{"formula": "MnAg4", "sg": "I4/m", "xc": "r²SCAN", "cell volume V (Z = 2) [Å³]": 169.3}
{"formula": "Pt4Ag5", "sg": "I4/mmm", "xc": "GGA-PBEsol", "cell volume V (Z = 2) [Å³]": 284.6}
{"formula": "zincblende GaSb", "sg": "F-43m", "xc": "GGA-PBEsol", "cell volume V [Å³]": 228.3, "number of formula units Z": 4}
{"formula": "K2MgTe2", "sg": "Ibam", "xc": "r²SCAN", "cell volume V [Å³]": 756.9, "number of formula units Z": 4, "volume per atom [Å³]": 37.84}